Within r2SCAN+SOC, La2 O5 Re1 [No. 87] (remark: The undoped crystal's own electrons and holes change the coefficient by 10 μV/K or more up to 10¹⁹ per cm³ at 900 K, and the second set's often at heavier doping and lower temperature too. Those values hang on the gap, and on giving electrons and holes the same relaxation time. r2SCAN usually makes a gap too narrow. HSE06 gives these bands a gap of 1.98 eV) is found to have an intrinsic Seebeck coefficient at 600 K of 292 μV K⁻¹ and an intrinsic Seebeck coefficient at 900 K of 279 μV K⁻¹.

Ba1 Mg1 Sb2 Sn1 [No. 36] was studied in r2SCAN+SOC (remark: The undoped crystal's own electrons and holes change the coefficient by 10 μV/K or more up to 10²¹ per cm³ at 300 K, up to 10²¹ at 600 K and up to 10²¹ at 900 K, and the second set's often at heavier doping and lower temperature too. Those values, of which some even have their sign reversed, hang on the overlap, and on giving electrons and holes the same relaxation time. r2SCAN can close a real gap. HSE06 gives these bands no gap), where its intrinsic Seebeck coefficient at 300 K equals -4 μV K⁻¹, its intrinsic Seebeck coefficient at 600 K equals -12 μV K⁻¹ and its intrinsic Seebeck coefficient at 900 K equals -20 μV K⁻¹.